r2SCAN+U run on Ni3Mo2O8(SeO3) [P-1, triclinic], (001) slab, O-terminated, with 2 O beneath finished: half the trace of the surface stress tensor (tensile positive) = 1.2 N/m
r²SCAN run on Ca4MgRh (110) [C2/c, monoclinic], Mg-terminated, with Ca beneath finished: half the trace of the surface stress tensor (tensile positive) = 0.3 N/m
r2SCAN+rVV10 run on NaCl-type NdBi (111), terminated by half a layer of Nd, with Bi beneath finished: half the trace of the surface stress tensor (tensile positive) = -0.2 N/m
r²SCAN run on Ba4ZrO6 [R-3c], (11-20) surface, ending in 2 Ba over 2 O finished: half the trace of the surface stress tensor (tensile positive) = 0.5 N/m
r²SCAN run on PrRh2Ge2 (101) [I4/mmm, tetragonal], terminated by half a layer of Pr, with Rh beneath finished: half the trace of the surface stress tensor (tensile positive) = 0.4 N/m
r2SCAN+rVV10 run on SrMnSb2 [P4/nmm], (001) surface, ending in half a plane of Sb over Sr finished: half the trace of the surface stress tensor (tensile positive) = 0.6 N/m
r²SCAN run on Sr2IrN2 (001) [I4/mmm, tetragonal], SrN-terminated, with Ir beneath finished: half the trace of the surface stress tensor (tensile positive) = 1.9 N/m
r²SCAN run on LaScPt2Si2 (10-10) [P-3m1, trigonal], terminated by half a layer of LaSc, with PtSi beneath finished: half the trace of the surface stress tensor (tensile positive) = 1.2 N/m
r²SCAN run on ThCr2Si2-type BaCo2As2 (103), Co-terminated, with As beneath finished: half the trace of the surface stress tensor (tensile positive) = -0.4 N/m
r²SCAN run on BaIn4 (001) [I4/mmm, tetragonal], terminated by half a layer of Ba, with In beneath finished: half the trace of the surface stress tensor (tensile positive) = 0.7 N/m
r²SCAN run on B1 BaO (110), terminated by half a layer of BaO, with BaO beneath finished: half the trace of the surface stress tensor (tensile positive) = 0.5 N/m
r²SCAN run on Ti3ZnO (130) [Cmcm, orthorhombic], Zn-terminated, with 3 Ti beneath finished: half the trace of the surface stress tensor (tensile positive) = 1.9 N/m